{"formula": "Ti3Ta", "sg": "Cmcm", "xc": "HSE06", "unit cell volume (16 atoms) [Å³]": 278.4, "volume per atom [Å³]": 17.40}
{"formula": "FeCu2In4", "sg": "I4/mmm", "xc": "PBEsol", "remark": "not the ground state", "unit cell volume (14 atoms) [Å³]": 247.2}
{"formula": "Sr2Ca2Zn3", "sg": "R-3m", "xc": "PET-OMat-S (machine-learned potential)", "unit cell volume (hexagonal axes) [Å³]": 664.6, "number of atoms in the cell": 21}
{"formula": "ScPb2TaO6", "sg": "Amm2", "xc": "TPSS", "unit cell volume (Z = 2) [Å³]": 276.6}
{"formula": "CsKPdO2", "sg": "C2/m", "xc": "HSE06", "unit cell volume [Å³]": 382.0, "number of formula units Z": 4}
{"formula": "PdCuSc2", "sg": "Fm-3m", "xc": "r²SCAN", "unit cell volume (Z = 4) [Å³]": 280.6, "volume per atom [Å³]": 17.54}
{"formula": "YPdAu2", "sg": "Pmmn", "xc": "r²SCAN", "unit cell volume (8 atoms) [Å³]": 150.5}
{"formula": "BaSrPd2As2", "sg": "P-3m1", "xc": "r2SCAN+SOC", "unit cell volume [Å³]": 149.6, "number of formula units Z": 1}
{"formula": "RbZnCoF6", "sg": "Imma", "xc": "PBE+U", "unit cell volume [Å³]": 567.7, "number of atoms in the cell": 36}
{"formula": "Ta3NbCo4Si4", "sg": "P-43m", "xc": "PBEsol", "unit cell volume [Å³]": 173.3, "number of formula units Z": 1, "volume per atom [Å³]": 14.44}
{"formula": "ScAl3O6", "sg": "R3", "xc": "SevenNet-l3i5 (machine-learned potential)", "unit cell volume (hexagonal axes) [Å³]": 283.8, "number of atoms in the cell": 30}
{"formula": "HfSTe", "sg": "P3m1", "xc": "PBE+D3(BJ)", "unit cell volume [Å³]": 75.36, "number of formula units Z": 1}
{"formula": "TiNbC2", "sg": "P4/mmm", "xc": "LDA", "unit cell volume [Å³]": 41.43, "number of formula units Z": 1}
{"formula": "Pb2Sb2O4BrCl", "sg": "Amm2", "xc": "MACE-MPA-0 (machine-learned potential)", "unit cell volume [Å³]": 409.5, "number of atoms in the cell": 20}
{"formula": "Mn2Fe4O3(PO4)3", "sg": "C2/c", "xc": "r2SCAN+U", "unit cell volume [Å³]": 1083, "number of formula units Z": 4}
{"formula": "SnP3", "sg": "Pmm2", "xc": "HSEsol", "unit cell volume [Å³]": 73.82, "number of formula units Z": 1}
{"formula": "TiCo2", "sg": "Cmmm", "xc": "PBEsol", "unit cell volume (Z = 4) [Å³]": 138.6, "volume per atom [Å³]": 11.55}
{"formula": "GaAl2B2As5", "sg": "R3m", "xc": "optB88-vdW", "unit cell volume (hexagonal axes, Z = 3) [Å³]": 590.2}
{"formula": "Ti5Sb3Se", "sg": "P63/mcm", "xc": "r²SCAN", "unit cell volume (Z = 2) [Å³]": 331.0}
{"formula": "zinc-blende BeSe", "sg": "F-43m", "xc": "r²SCAN", "unit cell volume (8 atoms) [Å³]": 137.6}
{"formula": "YbMgSi", "sg": "Pnma", "xc": "r²SCAN", "unit cell volume (Z = 4) [Å³]": 261.2, "volume per atom [Å³]": 21.77}
{"formula": "HgCd3S3Se", "sg": "P3m1", "xc": "PW91", "unit cell volume [Å³]": 216.0, "number of formula units Z": 1, "volume per atom [Å³]": 27.00}
{"formula": "SrRu3O9", "sg": "C2/m", "xc": "r²SCAN", "unit cell volume [Å³]": 654.7, "number of atoms in the cell": 52}
{"formula": "Zn2HfSiO6", "sg": "R3", "xc": "PBE", "unit cell volume (hexagonal axes) [Å³]": 314.8, "number of formula units Z": 3}
{"formula": "Mg3CdO4", "sg": "C2/m", "xc": "PBEsol", "unit cell volume [Å³]": 165.5, "number of formula units Z": 2}
{"formula": "In3Al2NP4", "sg": "R3m", "xc": "PBEsol", "unit cell volume (hexagonal axes, 30 atoms) [Å³]": 638.9}
{"formula": "Ta2CrMn3", "sg": "R-3m", "xc": "vdW-DF2", "unit cell volume (hexagonal axes) [Å³]": 254.0, "number of atoms in the cell": 18}
{"formula": "In3Te4", "sg": "R-3m", "xc": "PBE+D3(BJ)", "unit cell volume (hexagonal axes) [Å³]": 631.2, "number of formula units Z": 3, "volume per atom [Å³]": 30.06}
{"formula": "MnPd2In", "sg": "I4/mmm", "xc": "LDA", "unit cell volume [Å³]": 119.7, "number of atoms in the cell": 8}
{"formula": "Ni2Pt4Si3", "sg": "Amm2", "xc": "MACE-MPA-0 (machine-learned potential)", "unit cell volume (Z = 2) [Å³]": 251.1}
{"formula": "Ba6SnO8", "sg": "Fm-3m", "xc": "r²SCAN", "unit cell volume [Å³]": 1252, "number of formula units Z": 4, "volume per atom [Å³]": 20.86}
{"formula": "TlAsSe2", "sg": "P21/c", "xc": "r²SCAN", "unit cell volume (Z = 16) [Å³]": 1859}